formula & symmetry & functional & remark & result \\
\hline
K4MnNi3F12 & R-3m & PBE+U & another spin order may be lower & magnetic moment per formula unit 1.0 μB \\
InAl3As4 & P-43m & r2SCAN meta-GGA & - & net moment 0.00 μB/formula unit \\
Co2GaAl & P-6m2, hexagonal & r2SCAN meta-GGA & - & net moment 0.00 μB per formula unit \\
α-AgGaO2 & - & HSE06 hybrid DFT & - & total spin moment 0.00 μB/formula unit \\
rock-salt CrN & - & HSEsol & not the ground state & magnetic moment 2.99 μB per formula unit \\
In2SnS5 & Cm, monoclinic & r2SCAN+rVV10 & - & magnetic moment 0.00 μB/formula unit \\
TaReSi4 & P6422 & r2SCAN meta-GGA & - & total magnetic moment per formula unit 0.00 μB \\
IrTeI & C2/m, monoclinic & r2SCAN+rVV10 & - & total magnetic moment 0.00 μB per formula unit \\
Y3Co & Pnma, orthorhombic & GGA-PBE & - & net moment per formula unit 0.00 μB \\
V4C3S & P63/mmc & r2SCAN meta-GGA & - & total magnetic moment 0.00 μB/formula unit \\
MnRhPdSn & F-43m, cubic & r2SCAN meta-GGA & - & net moment 4.58 μB per formula unit \\
WVS2Te2 & P3m1, trigonal & r2SCAN+rVV10 & another spin order may be lower & magnetic moment per formula unit 0.89 μB \\
CoFBr & P21/m & rVV10 & another spin order may be lower & total spin moment 3.0 μB/formula unit \\
cubic LaFeO3 & Pm-3m & WC & another spin order may be lower & total magnetic moment 3.05 μB/formula unit \\
CrSeBr & C2/m, monoclinic & TPSSh & another spin order may be lower & magnetic moment 3.0 μB/formula unit \\
TiFe5Si4 & I4/mmm & r2SCAN meta-GGA & - & net moment 0.00 μB per formula unit \\